| Formula | Space group | System | Theory | Remark | Result |
|---|---|---|---|---|---|
| triclinic Mo2SiO7 | P-1, no. 2 | - | r2SCAN+rVV10 | - | theoretical direct band gap 0.77 eV |
| K3Ta2AsSe11 | Cc | on the r2SCAN+rVV10 structure | LC-ωPBE | - | theoretical direct band gap 6.62 eV |
| K2Cu3Se2Br | R-3m | - | HSE06 | - | theoretical direct band gap 2.36 eV; theoretical band gap including spin-orbit coupling 2.28 eV |
| monoclinic Mn2Nb3VO12 | Pc, no. 7 | - | HSE06 | - | theoretical direct band gap 2.39 eV |
| orthorhombic Ba3Si4Se | Pnma, no. 62 | - | HSE06 | - | theoretical direct band gap 1.94 eV; theoretical band gap including spin-orbit coupling 1.90 eV |
| tetragonal PdAlCr4S8 | I-4m2, no. 119 | - | HSE06 | - | theoretical direct band gap 1.38 eV |
| monoclinic CsPN2 | C2/c, no. 15 | - | HSE06 | - | theoretical direct band gap 4.60 eV; theoretical density 3.96 g/cc; E_compound − E_competing phases -18 meV per atom |
| rhombohedral Cs3Er2Br9 | R-3c, no. 167 | - | HSE06 | 4f levels left out | theoretical direct band gap 5.26 eV |